## C₈H₆S₂ (P2₁/c, monoclinic), uniaxial strain ε = +1.5% along [001]
PET-OMat-S+D3(BJ) (machine-learned potential) results
strain energy E_s: 0.052 meV per atom
longitudinal stress in uniaxial tension (+) or compression (−): 0.050 GPa

## CaCeCu2O4 (C2/m), temperature: 300, grain: 50
HSE06 results
phonon thermal conductivity along c at 300 K from Boltzmann transport calculations with the HSE06 hybrid functional: 8.27 W/m-K
κ_L/κ_L,bulk for a grain size of 50 nm (HSE06, 300 K): 41 %